First-principles data

crystal  symmetry  functional  highest mode slope [cm-1/GPa]  highest mode Gruneisen parameter  least Gruneisen parameter of modes from 50 cm-1  bulk modulus [GPa]
BaAl₂S₄  Cccm, orthorhombic  r2SCAN+rVV10  6.6  0.48  0.12  38